ab initio molecular dynamics (r2SCAN, at a learned potential's melting point) gives NbLaGe3 (space group P6_3/mmc) (temperature: melting, phases: both) a volume of the solid at the calculated melting point from ab initio molecular dynamics of 22.04 A^3/atom.